First-principles data

With r2SCAN+rVV10, we obtain for the (010) surface of Cd3Se2S (Cc) a surface ionization energy of 6.04 eV.

Calculations on a (001)-oriented surface of SrTi₄O₈ (C2/m) (top layer a half layer of Sr, then 4 O, from the bulk band edges) with r2SCAN+U (remark: The ionisation energy lies outside the usual range, so it may be wrong) yield a surface ionization energy of 1.37 eV.

Calculations on a (112̄3)-oriented surface of Li₇NbO₆ (R3) (top layer Li, then 2 Li, from the bulk band edges) with HSE06 hybrid DFT yield a surface ionization energy of 5.74 eV.

Calculations on a (101̄1)-oriented surface of Ba₃O₂S (P3̄m1) (top layer a half layer of S, then Ba, from the bulk band edges) with HSE06 hybrid DFT yield a surface ionization energy of 4.74 eV.